First-principles data

Compound, Symmetry, Functional, Remark, Result
AgSCN, C2/c, DFT (r2SCAN), -, hole mass (along b) 0.88 m_e; hole mass (at 36° from c) 1.4 m_e; hole mass (at 36° from the normal to the bc plane) 3.6 m_e
amorphous C95H5 at 3.084 g/cm³, -, r2SCAN+rVV10, a learned potential made the glass; the glass is under strong stress, pressure 11.7 GPa